Computed values

Compound & Symmetry & Case & Theory & Remark & Result \\
\hline
ordered In$_{2}$S$_{2.5}$Se$_{0.5}$ & C2 & - & DFT-PBEsol & - & calculated band gap 0.36 eV \\
Cs2AgF5 & C2/m & - & DFT (r2SCAN) & - & average volume per atom 20.4 Å^3/atom \\
BrI$_{2}$La$_{2}$N & Ibam & temperature: 300 & Boltzmann equation in PET-MAD, on a structure that the potential relaxed and DFT didn't & - & relative coherence contribution to the lattice thermal conductivity at 300 K (BTE, machine-learned potential) 17 %; proportion of heat-carrying phonon scattering due to 4-phonon interactions at 300 K (Peierls-Boltzmann equation, machine-learning force field) 8 %; cutoff MFP giving half of the total lattice thermal conductivity at 300 K by the BTE with a machine-learned force field 3.1 nm \\
Br$_{4}$Cs$_{2}$I$_{2}$Pd & Imm2 & - & hybrid DFT (HSE06) & - & calculated band gap 0.69 eV \\
NiTiTe5 & Cmcm & no spin & r²SCAN+rVV10 & - & volumetric mass density 6.82 g cm⁻³; cohesive energy E$_{c}$ 3.61 eV per atom; DOS at the Fermi level 0.389 per eV per atom \\
Ti & P6/mmm & pressurized to 12 GPa & GFN1-xTB (tight binding) & without LO-TO splitting & highest-frequency Γ mode without LO–TO splitting 315 1/cm \\
intermetallic Ti$_{5}$Ni$_{7}$Rh$_{2}$In$_{5}$ & C2 & spin-unpolarized & DFT (r2SCAN) & - & ΔH$_{f}$ -0.42 eV per atom \\
thallium silver barium telluride (TlAg$_{2}$BaTe$_{4}$) & I4mm & - & r²SCAN+rVV10 & - & volumetric mass density 7.30 g cm⁻³; formation energy ΔE$_{cp}$ relative to the most competing phases -12 meV/atom; cohesive energy E$_{c}$ 3.28 eV per atom; DOS at the Fermi level 0.19 per eV per atom \\